Calculated properties

We ran r2SCAN on ZrCu4Al2 [P2_1/m] and found that its energy above hull is 64 meV/atom, its cohesive energy is 4.35 eV/atom, its states at Fermi level is 0.41 per eV per atom, its unenhanced Sommerfeld coefficient is 6.72 mJ/(mol K²) and its density is 6.74 g/cm³.
We ran r2SCAN+rVV10 on La2PtBr2 [R-3m] and found that its energy above hull is 36 meV/atom, its cohesive energy is 5.24 eV/atom, its states at Fermi level is 0.22 per eV per atom, its unenhanced Sommerfeld coefficient is 2.55 mJ/(mol K²), its density is 6.65 g/cm³ and its formation energy with spin-orbit coupling is -1.719 eV/atom.
When BaRhIn4 [Cmcm] is calculated with r2SCAN, the energy above hull is 50 meV/atom, the cohesive energy is 3.35 eV/atom, the states at Fermi level is 0.46 per eV per atom, the unenhanced Sommerfeld coefficient is 6.54 mJ/(mol K²) and the density is 7.52 g/cm³.
We ran r2SCAN on Mg2Cu2In [C2/m] and found that its energy above hull is 31 meV/atom, its cohesive energy is 2.82 eV/atom, its states at Fermi level is 0.27 per eV per atom, its unenhanced Sommerfeld coefficient is 3.15 mJ/(mol K²) and its density is 5.49 g/cm³.
When Ba2Rh3AgSn4 [P-4m2] is calculated with r2SCAN, the energy above hull is 58 meV/atom, the cohesive energy is 4.18 eV/atom, the states at Fermi level is 0.64 per eV per atom, the unenhanced Sommerfeld coefficient is 15.0 mJ/(mol K²), the density is 8.03 g/cm³ and the formation energy with spin-orbit coupling is -0.551 eV/atom.
We ran r2SCAN on ScPd2Zn3 [P6/mmm] and found that its energy above hull is 5 meV/atom, its cohesive energy is 3.36 eV/atom, its states at Fermi level is 0.53 per eV per atom, its unenhanced Sommerfeld coefficient is 7.50 mJ/(mol K²) and its density is 7.85 g/cm³.
We ran r2SCAN on La4RuPt2 [Pbam] and found that its energy above hull is 27 meV/atom, its cohesive energy is 5.61 eV/atom, its states at Fermi level is 0.60 per eV per atom, its unenhanced Sommerfeld coefficient is 9.87 mJ/(mol K²), its density is 8.69 g/cm³ and its formation energy with spin-orbit coupling is -0.808 eV/atom.
We ran r2SCAN+rVV10 on Au3Sn2Bi3 [Cmcm] and found that its energy above hull is 85 meV/atom, its cohesive energy is 3.24 eV/atom, its states at Fermi level is 0.39 per eV per atom, its unenhanced Sommerfeld coefficient is 7.44 mJ/(mol K²), its density is 12.08 g/cm³ and its formation energy with spin-orbit coupling is 0.031 eV/atom.
We ran r2SCAN on Sc2MnFeGe2C [Cm] and found that its energy above hull is 25 meV/atom, its cohesive energy is 5.02 eV/atom, its states at Fermi level is 0.38 per eV per atom, its unenhanced Sommerfeld coefficient is 6.30 mJ/(mol K²) and its density is 5.70 g/cm³.
When La2Pt3ZnGe4 [P-4m2] is calculated with r2SCAN, the energy above hull is 0.0 meV/atom, the cohesive energy is 5.14 eV/atom, the states at Fermi level is 0.36 per eV per atom, the unenhanced Sommerfeld coefficient is 8.5 mJ/(mol K²), the density is 10.39 g/cm³ and the formation energy with spin-orbit coupling is -0.945 eV/atom.
We ran r2SCAN on CaRuRhGe2 [I-4m2] and found that its energy above hull is 0.0 meV/atom, its cohesive energy is 5.05 eV/atom, its states at Fermi level is 0.46 per eV per atom, its unenhanced Sommerfeld coefficient is 5.40 mJ/(mol K²) and its density is 7.20 g/cm³.
When Ca2La3YTe6 [C2/m] is calculated with r2SCAN+rVV10, the energy above hull is 31 meV/atom, the cohesive energy is 4.84 eV/atom, the states at Fermi level is 0.50 per eV per atom, the unenhanced Sommerfeld coefficient is 14.0 mJ/(mol K²), the density is 5.83 g/cm³ and the formation energy with spin-orbit coupling is -1.788 eV/atom.
When Y2ZrIr2In3 [Amm2] is calculated with r2SCAN, the energy above hull is 64 meV/atom, the cohesive energy is 5.15 eV/atom, the states at Fermi level is 0.53 per eV per atom, the unenhanced Sommerfeld coefficient is 10.00 mJ/(mol K²), the density is 9.42 g/cm³ and the formation energy with spin-orbit coupling is -0.724 eV/atom.
We ran r2SCAN on Pd5Se2 [C2/c] and found that its energy above hull is 38 meV/atom, its cohesive energy is 3.85 eV/atom, its states at Fermi level is 0.52 per eV per atom, its unenhanced Sommerfeld coefficient is 8.61 mJ/(mol K²) and its density is 9.97 g/cm³.
When ZnCrSnSe4 [Imma] is calculated with r2SCAN, the energy above hull is 81 meV/atom, the cohesive energy is 3.25 eV/atom, the states at Fermi level is 0.38 per eV per atom, the unenhanced Sommerfeld coefficient is 6.23 mJ/(mol K²), the density is 5.61 g/cm³ and the formation energy with spin-orbit coupling is -0.628 eV/atom.
We ran r2SCAN on YSc14Zr [P4/mmm] and found that its energy above hull is 78 meV/atom, its cohesive energy is 4.06 eV/atom, its states at Fermi level is 1.02 per eV per atom, its unenhanced Sommerfeld coefficient is 38.4 mJ/(mol K²) and its density is 3.31 g/cm³.